Calculated properties

LDA gives trigonal lanthanum aluminum silicide (LaAl2Si2) [P-3m1, #164] a unit cell volume (5 atoms) of 104.1 Å³.
r2SCAN+D4+SOC predicts that orthorhombic Rb2Li2TeSe [Imma, #74] has a volume of the conventional unit cell of 705.2 Å³ and a number of atoms in the cell of 24.
PBEsol predicts that AuInS2 [Pna21] has a conventional cell volume of 378.5 Å³ and a number of atoms in the cell of 16.
PBEsol predicts that Sc3Ni2Al [P4/mmm] has a cell volume V of 99.13 Å³, a number of formula units Z of 1 and a volume per atom of 16.52 Å³.
r2SCAN+D4 gives orthorhombic Bi(HSeO3)(SeO3) [Cmc2_1, #36] a cell volume V (Z = 4) of 668.0 Å³.
r2SCAN+D3(BJ)-ATM predicts that monoclinic C6F4Br2 [P2_1/c, #14] has a conventional cell volume (24 atoms) of 385.7 Å³.
PBEsol predicts that tetragonal intermetallic IrPd3 [I4/mmm, #139] has a cell volume (8 atoms) of 114.8 Å³ and a volume per atom of 14.34 Å³.
r²SCAN gives Sr2Pd3PtZn4 [P-4m2] a conventional cell volume of 195.9 Å³ and a number of formula units Z of 1.
r²SCAN gives tetragonal cobalt germanide (Co4Ge) [I4/m, #87] a unit cell volume of 114.0 Å³ and a number of atoms in the cell of 10.
r2SCAN+D3 gives SmPd2Al3 [P6/mmm] a volume of the unit cell (6 atoms) of 105.1 Å³ and a volume per atom of 17.51 Å³.
WC predicts that rhombohedral yttrium aluminum nitride (YAlN2) [R-3m, #166] has a unit cell volume (hexagonal axes) of 135.4 Å³ and a number of atoms in the cell of 12.
OFR2 predicts that tetragonal Lu2SbTe [P4/mmm, #123] has a conventional cell volume (Z = 1) of 107.0 Å³.
MACE-MPA-0 (machine-learned potential) gives orthorhombic cobalt silicide (CoSi) [Pnma, #62] a unit-cell volume (8 atoms) of 92.66 Å³ and a volume per atom of 11.58 Å³.
PBEsol predicts that hexagonal intermetallic MgTi3 [P6_3/mmc, #194] has a unit cell volume (8 atoms) of 139.4 Å³.
PET-OMat-S (machine-learned potential) gives SnAs2Se4 [I-4m2] a cell volume V of 350.0 Å³, a number of formula units Z of 2 and a volume per atom of 25.00 Å³.
PET-OMAD-S+D3(BJ) (machine-learned potential) predicts that orthorhombic Ga2Al4P3As3 [Pmm2, #25] has a volume of the unit cell of 251.7 Å³, a number of formula units Z of 1 and a volume per atom of 20.97 Å³.